ScGaO3 (Pnma) by DFT (r2SCAN) → unit cell volume (Z = 4) 201.6 Å³
CuPt-ordered In₂AsSb (R3m) by SevenNet-l3i5 (machine-learned potential) → cell volume V (hexagonal axes) 397.4 Å³, number of atoms in the cell 12
AgTlI₂ (I4/mcm) by hybrid DFT (HSE06) → unit cell volume (Z = 4) 563.0 Å³, volume per atom 35.19 Å³
LaAg2Ga2 (I4/mmm) by DFT (r2SCAN) → unit cell volume (Z = 2) 210.6 Å³
TiRhPtCu (Pmmm) by DFT (r2SCAN) → unit cell volume (Z = 1) 55.18 Å³
HfNbRuZn (I4/mmm) by PET-OMAD-S (machine-learned potential) → cell volume V (16 atoms) 260.1 Å³
Ga₂TeSe (R3m) by PBE+D3(BJ) → cell volume V (hexagonal axes) 324.3 Å³, number of formula units Z 3, volume per atom 27.02 Å³
PbSiGe₂ (P4̄m2) by PET-OMAD-S (machine-learned potential) → cell volume (Z = 1) 103.7 Å³
HfZr₃O₈ (Cmmm) by PET-OMat-S (machine-learned potential) → cell volume 266.3 Å³, number of formula units Z 2
BeZn2Te3 (Cmc21) by PET-OMat-S+D3(BJ) (machine-learned potential) → unit cell volume (Z = 4) 620.5 Å³
CsYRuH₆ (F4̄3m) by hybrid DFT (HSE06) → unit cell volume 456.6 Å³, number of formula units Z 4
CaZrV₂O₈ (I4̄m2) by DFT-PBEsol → unit cell volume 299.3 Å³, number of atoms in the cell 24
CuSi₂O₅ (Cmc2₁) by r2SCAN+rVV10 → unit cell volume (Z = 4) 413.8 Å³
ZnTi₃N₂ (P6₃/mmc) by DFT (r2SCAN) → volume of the conventional unit cell 142.3 Å³, number of atoms in the cell 12
Ba2CuS3 (Immm) by DFT (r2SCAN) → unit cell volume 323.4 Å³, number of atoms in the cell 12, volume per atom 26.95 Å³
Fe₄Br₃F₅ (P1) by r2SCAN+rVV10 → conventional cell volume 221.0 Å³, number of formula units Z 1
Ni7O8 (Fm-3m) by r2SCAN+U → conventional cell volume 571.2 Å³, number of atoms in the cell 60
Ti₃Ta₂N₆ (C2/m) by DFT (r2SCAN) → unit-cell volume (Z = 2) 231.4 Å³, volume per atom 10.52 Å³
aluminium orthovanadate (P3₁21) by r2SCAN+U → cell volume V 278.3 Å³, number of atoms in the cell 18
ZnInGeN3 (Cc) by PET-OMAD-S (machine-learned potential) → conventional cell volume 302.7 Å³, number of formula units Z 4
Ga₂V₄O₉ (P3̄c1) by hybrid DFT (HSE06) → unit cell volume (Z = 2) 298.5 Å³
Ba6ScAl3O12 (Amm2) by SevenNet-0 (machine-learned potential) → volume of the conventional unit cell (Z = 2) 691.8 Å³
Mg₃Ga₂O₆ (R3m) by DFT-PBEsol → volume of the conventional unit cell (hexagonal axes) 367.1 Å³, number of atoms in the cell 33
Pd₅As₃ (P4/ncc) by r2SCAN+rVV10 → unit cell volume 503.7 Å³, number of formula units Z 4
Mg₂Ni₂GeSi (P4/nmm) by DFT (r2SCAN) → conventional cell volume 182.5 Å³, number of formula units Z 2
Zn₃As₂O₃Cl₆ (I4̄3m) by r2SCAN+rVV10 → cell volume V (Z = 4) 1313 Å³
Bi₄Te₃ (R3̄m) by GFN1-xTB (tight binding) → cell volume V (hexagonal axes) 1318 Å³, number of atoms in the cell 42, volume per atom 31.39 Å³
InAlS₃ (R3̄) by PET-OMAD-S (machine-learned potential) → volume of the unit cell (hexagonal axes, Z = 6) 583.0 Å³, volume per atom 19.43 Å³
NbNiGe (Pnma) by DFT (r2SCAN) → cell volume V 169.6 Å³, number of atoms in the cell 12
La₂Au₂Sn (P4/mbm) by DFT (r2SCAN) → volume of the unit cell (Z = 2) 267.1 Å³, volume per atom 26.71 Å³
Zr₃MoN₅ (P2₁/m) by hybrid DFT (HSE06) → cell volume V (36 atoms) 418.3 Å³
Sr₃WTe₅ (P2/m) by DFT (r2SCAN) → volume of the conventional unit cell 2483 Å³, number of atoms in the cell 72